Computed values

dimanganese arsenide (Mn2As) (P4/nmm) by r²SCAN+DMFT at 600 K with a fixed double counting -> resistivity's change with a tenth of the assumed scattering rate 1 %, paramagnet's power factor at 600 K by DMFT 0.2 μW/(cm K²), paramagnet's electronic thermal conductivity at 600 K by DMFT 5.4 W/(m K)
Heusler Ni2MnSb by r²SCAN+DMFT at 600 K with a fixed double counting -> resistivity's change with a tenth of the assumed scattering rate 24 %, paramagnet's power factor at 600 K by DMFT 4.9 μW/(cm K²), paramagnet's electronic thermal conductivity at 600 K by DMFT 12.5 W/(m K)